r2SCAN predicts that hexagonal BaAg<sub>2</sub>Ga<sub>3</sub> (P6/mmm) has an E<sub>form</sub> of -0.28 eV per atom.
r2SCAN+DMFT at 600 K with a fixed double counting gives tetragonal LiNbFe<sub>2</sub>P<sub>2</sub> (P4/nmm) (double counting: fixed, bands: r2scan, kelvin: 600) a minimum of the magnetic-ion character at the VBM and at the CBM (DMFT, 0 if gapless or if the gap is set by a wide band) of 0.00 %.